DFT results

* ZrMo (space group Imma, orthorhombic): r²SCAN electric field gradient Vzz at Zr -3.03 ×10²¹ V/m², electric field gradient asymmetry η at the zirconium nucleus 0.51, modulus of the zirconium nuclear quadrupole coupling e²Qq/h 12.9 MHz, highest Zr NQR frequency 3.70 MHz, electric field gradient Vzz at Mo 3.07 ×10²¹ V/m², electric field gradient asymmetry η at the molybdenum nucleus 0.45
* NiPd2Pt2 (space group I4/mmm, tetragonal): r²SCAN energy width ΔE of the hyperbolic window 0.00 eV, mean ε2 over 800–2500 nm (interband only, no Drude term) 55
* NiCu (space group Pnma, orthorhombic): r2SCAN + SOC magnetic polarization J (spin only) 0.24 T
* Rb3Li2GaF9 (space group P-3m1, trigonal): r²SCAN absorption cross section per unit volume of a small sphere in water from 400 to 700 nm 0.11 μm²/μm³, absorption cross section per unit volume of a small sphere in water from 700 to 1350 nm 3.1 μm²/μm³